Computed values

With DFT (r2SCAN), we obtain for monoclinic Zn2Ti5 (C2/m) a density of states within about 0.2 eV of the Fermi level of 1.146 states/eV per atom.
With DFT-LDA, we obtain for WMoCoAl (F-43m) a density of states within about 0.2 eV of the Fermi level of 0.371 states/eV per atom and a mean Fermi velocity of 2.553 10⁵ m/s.
With TM, we obtain for LiO (P63/mmc) (started as wurtzite) a density of states within about 0.2 eV of the Fermi level of 1.146 states/eV per atom and an energy relative to the P63/mmc structure of 564.6 meV/atom.
Calculations on cubic CuAgLaSc (F-43m) with WC yield a density of states within about 0.2 eV of the Fermi level of 0.974 states/eV per atom.